Simulation summary

When C7H5BiMoO2 (C2/c, #15) is calculated with r2SCAN+rVV10, the H–C nearest-neighbor distance is 1.08 angstrom, the C–O nearest-neighbor distance is 1.16 angstrom, the Mo–C nearest-neighbor distance is 1.96 angstrom and the smallest bismuth–bismuth separation d_min is 2.86 angstrom.

We ran r2SCAN+rVV10 on Cl6K2Po (P2_1/c, #14) and found that its Po–Cl nearest-neighbor distance is 2.60 angstrom and its K–Cl nearest-neighbor distance is 3.14 angstrom.

When Bi2La4N (P2_1/m, #11) is calculated with r2SCAN+rVV10, the La–N nearest-neighbor distance is 2.31 angstrom and the La–Bi nearest-neighbor distance is 3.25 angstrom.

We ran r2SCAN on AuCo3La3 (P2_1/m, #11) and found that its smallest cobalt–cobalt separation d_min is 2.39 angstrom, its La–Co nearest-neighbor distance is 2.88 angstrom and its La–Au nearest-neighbor distance is 3.18 angstrom.

We ran r2SCAN+U on LiMoO8Sb2 (Cmmm, #65) and found that its Mo–O nearest-neighbor distance is 1.93 angstrom, its Sb–O nearest-neighbor distance is 1.96 angstrom and its Li–O nearest-neighbor distance is 2.06 angstrom.

When AlGa3Sc5 (P6_3/mcm, #193) is calculated with r2SCAN, the Sc–Ga nearest-neighbor distance is 2.79 angstrom, the Sc–Al nearest-neighbor distance is 2.83 angstrom and the smallest scandium–scandium separation d_min is 2.99 angstrom.

When Np3CmO8 (P-1, #2) is calculated with r2SCAN+U, the Np–O nearest-neighbor distance is 2.11 angstrom and the Cm–O nearest-neighbor distance is 2.39 angstrom.

We ran r2SCAN on CuLa2Ni3 (Fmmm, #69) and found that its smallest nickel–nickel separation d_min is 2.34 angstrom, its Ni–Cu nearest-neighbor distance is 2.41 angstrom, its La–Ni nearest-neighbor distance is 3.07 angstrom and its La–Cu nearest-neighbor distance is 3.10 angstrom.

When C16H20O2P2 (P2_1/c, #14) is calculated with r2SCAN+rVV10, the C–H nearest-neighbor distance is 1.08 angstrom, the C–O nearest-neighbor distance is 1.36 angstrom, the smallest carbon–carbon separation d_min is 1.38 angstrom and the C–P nearest-neighbor distance is 1.71 angstrom.

We ran r2SCAN on PrCoSi (P4/nmm) and found that its Co–Si nearest-neighbor distance is 2.33 angstrom and its Pr–Co nearest-neighbor distance is 3.00 angstrom.

We ran r2SCAN on Ni5Rh4 (I4/mmm) and found that its Ni–Rh nearest-neighbor distance is 2.52 angstrom and its smallest nickel–nickel separation d_min is 2.55 angstrom.

We ran r2SCAN on LaAlO3 (lanthanum aluminum oxide) (P-1, #2) and found that its Al–O nearest-neighbor distance is 1.73 angstrom and its La–O nearest-neighbor distance is 2.34 angstrom.

We ran r2SCAN on hilgardite-type B5BrO9Pb2 and found that its B–O nearest-neighbor distance is 1.35 angstrom, its Pb–O nearest-neighbor distance is 2.49 angstrom and its Pb–Br nearest-neighbor distance is 3.03 angstrom.

When BrC4ClN2S2 (Pnma, #62) is calculated with r2SCAN+rVV10, the C–N nearest-neighbor distance is 1.16 angstrom, the smallest carbon–carbon separation d_min is 1.37 angstrom, the N–S nearest-neighbor distance is 1.62 angstrom, the C–Cl nearest-neighbor distance is 1.71 angstrom, the C–S nearest-neighbor distance is 1.74 angstrom and the C–Br nearest-neighbor distance is 1.90 angstrom.

We ran r2SCAN on Be2H8K3Na (P-3m1, #164) and found that its Be–H nearest-neighbor distance is 1.43 angstrom, its Na–H nearest-neighbor distance is 2.25 angstrom and its K–H nearest-neighbor distance is 2.62 angstrom.

We ran r2SCAN on ZrGa2Al6 (C2/m) and found that its Ga–Al nearest-neighbor distance is 2.70 angstrom, its smallest aluminum–aluminum separation d_min is 2.72 angstrom and its Zr–Ga nearest-neighbor distance is 2.86 angstrom.

We ran r2SCAN on Cu2InZr (P6_3/mmc, #194) and found that its smallest copper–copper separation d_min is 2.46 angstrom, its Cu–In nearest-neighbor distance is 2.65 angstrom and its Cu–Zr nearest-neighbor distance is 2.79 angstrom.

We ran r2SCAN on HfNi15Sn4 (P4/mmm) and found that its Hf–Ni nearest-neighbor distance is 2.60 angstrom, its smallest nickel–nickel separation d_min is 2.60 angstrom and its Ni–Sn nearest-neighbor distance is 2.60 angstrom.

We ran r2SCAN on HfSc (P-6m2, #187) and found that its Sc–Hf nearest-neighbor distance is 3.16 angstrom.

When Cs2NiWS4 (Fddd) is calculated with r2SCAN+rVV10, the W–S nearest-neighbor distance is 2.23 angstrom, the Ni–S nearest-neighbor distance is 2.24 angstrom and the Cs–S nearest-neighbor distance is 3.52 angstrom.

When Re4Si7 (Cm, #8) is calculated with r2SCAN, the smallest silicon–silicon separation d_min is 2.36 angstrom and the Re–Si nearest-neighbor distance is 2.39 angstrom.

When AmCe4O9 (Imm2, #44) is calculated with r2SCAN+U, the Ce–O nearest-neighbor distance is 2.26 angstrom and the Am–O nearest-neighbor distance is 2.32 angstrom.

We ran r2SCAN on Mo2Nb3Pd (P4/mmm, #123) and found that its Nb–Mo nearest-neighbor distance is 2.73 angstrom and its Nb–Pd nearest-neighbor distance is 2.83 angstrom.

We ran r2SCAN on CoFeRuSi (F-43m, #216) and found that its Co–Si nearest-neighbor distance is 2.49 angstrom, its Fe–Co nearest-neighbor distance is 2.49 angstrom and its Fe–Ru nearest-neighbor distance is 2.49 angstrom.